When InMnTa6 in Pm-3 is calculated with r2SCAN meta-GGA, the average Bader volume of Ta is 17.9 Å3, the average Bader volume of Mn is 15.3 Å3 and the average Bader volume of In is 19.6 Å3.
When the oxygen 1s core state in CaO4V2 in P21/c is calculated with HSE06 hybrid DFT, the BE relative to the VBM is 528.26 eV.
When BeCl3Rb in Cmc21 is calculated with HISS, the theoretical direct gap E_g,dir is 7.495 eV.
We ran r2SCAN meta-GGA on AlInLi2 in Pmma and found that its theoretical VBM–CBM gap is 0.00 eV.
We ran r2SCAN meta-GGA on AlSbO4 in P2/c and found that its theoretical direct gap E_g,dir is 3.092 eV.
When GdPS in Pnma (at a temperature of 300 K) is calculated with r2SCAN meta-GGA, the median mean free path of heat-carrying phonons is 38 nm, the median phonon group velocity (heat-carrying modes) is 2.5 km s⁻¹ and the median lifetime of heat-carrying phonons is 15 ps.
When amorphous As31Ge17Se29Te23 is calculated with r²SCAN+rVV10 (remark: a learned potential made the glass), the density is 4.76 g cm⁻³.
When In2P4Sr3 in Pnnm (at a temperature of 300 K) is calculated with r²SCAN+rVV10, the lattice thermal conductivity along the a axis is 2.1 W/(m·K), the κ_L,b is 2.2 W/(m·K) and the c-axis lattice thermal conductivity is 4.8 W/(m·K).